Computed values

Crystal, Space group, Method, Remark, Cell volume V [Å³], Number of formula units Z
GaSnZn, "Fmmm, no. 69", PET-OMat-S (machine-learned potential), doubtful: it relaxed to a cell whose proportions differ from the given one's by over 8%, 510.0, 8